First-principles data

1. titanium aluminum carbide Ti4AlC3 (#194): r2SCAN magnetic moment 0.00 μB/formula unit